Computed values

With r²SCAN with hybrid band edges, we obtain for a Zn₀.₉Ti₀.₁O₁.₁/1L-MoS₂ gate stack (remark: a learned potential made the glass; this method failed its lab check) an electron barrier height of 0.715 eV and a hole barrier height of 0.578 eV. With r²SCAN+rVV10 with HSE06 band edges, we obtain for AuSn(101̄0)/CrN(100) (remark: this method failed a lab check: a barrier's change between two metals on one substrate) an electron barrier height of 0.54 eV and a hole barrier height of 1.08 eV. Calculations on a film of ZrNi₃ on AlN(0001) with r²SCAN with HSE06 band edges (remark: this method failed its lab check) yield an electron barrier height of 2.99 eV and a hole barrier height of 2.62 eV. With r²SCAN+rVV10 with HSE06 band edges, we obtain for LaPd₃(100)/AuBr(001) (remark: this method failed a lab check: a barrier's change between two metals on one substrate) an electron barrier height of 1.89 eV and a hole barrier height of 0.614 eV. With r²SCAN with HSE06 band edges, we obtain for a film of Nb₆C₅ on CdSe(101̄0) (remark: this method failed its lab check) an electron barrier height of -0.15 eV and a hole barrier height of 1.56 eV. Calculations on Ag(100)/tetragonal PbTiO₃(100) with r²SCAN+rVV10 with HSE06 band edges (remark: this method failed a lab check: a barrier's change between two metals on one substrate) yield an electron barrier height of 0.433 eV and a hole barrier height of 2.42 eV. Calculations on a film of Fe₃Si on Si(001), with As segregated at the interface with r²SCAN with HSE06 band edges (remark: this method failed its lab check) yield an electron barrier height of 0.37 eV and a hole barrier height of 0.74 eV. Calculations on a film of ScNi₂ on 3C-SiC(001) with r²SCAN with HSE06 band edges (remark: this method failed its lab check) yield an electron barrier height of 0.75 eV and a hole barrier height of 1.47 eV. With r²SCAN with HSE06 band edges, we obtain for a film of Zr₆FeAl₂ on 6H-SiC(0001) (remark: this method failed its lab check) an electron barrier height of 0.73 eV and a hole barrier height of 2.18 eV. Calculations on LaPt₂(100)/GeS(001) with r²SCAN+rVV10 with HSE06 band edges (remark: this method failed a lab check: a barrier's change between two metals on one substrate) yield an electron barrier height of 0.99 eV and a hole barrier height of 0.70 eV. With r²SCAN+rVV10 with HSE06 band edges, we obtain for monolayer SnO on Ir(100) (remark: this method failed a lab check: a barrier's change between two contacts, against spectra) an electron barrier height of 2.337 eV and a hole barrier height of 1.652 eV. With r²SCAN+rVV10 with HSE06 band edges, we obtain for Fe₂B(101)/Rb₂HgO₂(001) (remark: this method failed a lab check: a barrier's change between two metals on one substrate) an electron barrier height of 1.50 eV and a hole barrier height of 1.89 eV.